{"formula": "CrEuF5", "sg": "No. 14", "xc": "r²SCAN+U", "mean Bader charge (Eu) [e]": 1.95, "mean Bader charge (Cr) [e]": 1.94, "mean Bader charge (F) [e]": -0.78}
{"formula": "In4Sb2S9", "sg": "P-3c1", "xc": "DFT (r2SCAN)", "mean Bader charge (In) [e]": 1.45, "mean Bader charge (Sb) [e]": 1.34, "mean Bader charge (S) [e]": -0.94}
{"formula": "Mg(BC4N4)2·2H2O", "sg": "No. 122", "xc": "r²SCAN+rVV10", "mean Bader charge (Mg) [e]": 1.78, "mean Bader charge (B) [e]": 2.13, "mean Bader charge (C) [e]": 0.61, "mean Bader charge (O) [e]": -1.33, "mean Bader charge (N) [e]": -1.36, "mean Bader charge (H) [e]": 0.65}
{"formula": "NiPtSn2Ti2", "sg": "No. 6", "xc": "DFT (r2SCAN)", "mean Bader charge (Ti) [e]": 1.47, "mean Bader charge (Ni) [e]": -1.14, "mean Bader charge (Pt) [e]": -1.89, "mean Bader charge (Sn) [e]": 0.05}
{"formula": "C13H12O4", "sg": "No. 4", "xc": "r²SCAN+rVV10", "mean Bader charge (C) [e]": 0.25, "mean Bader charge (H) [e]": 0.12, "mean Bader charge (O) [e]": -1.15}
{"formula": "BaK2O12Pu3", "sg": "No. 2", "xc": "r²SCAN+U", "mean Bader charge (K) [e]": 0.91, "mean Bader charge (Ba) [e]": 1.65, "mean Bader charge (Pu) [e]": 2.76, "mean Bader charge (O) [e]": -0.98}
{"formula": "In3O7Sb", "sg": "No. 63", "xc": "DFT (r2SCAN)", "mean Bader charge (In) [e]": 2.00, "mean Bader charge (Sb) [e]": 3.11, "mean Bader charge (O) [e]": -1.30}
{"formula": "ordered Sb2Te1.5Se1.5", "sg": "No. 8", "xc": "r²SCAN+rVV10", "mean Bader charge (Sb) [e]": 0.79, "mean Bader charge (Te) [e]": -0.34, "mean Bader charge (Se) [e]": -0.71}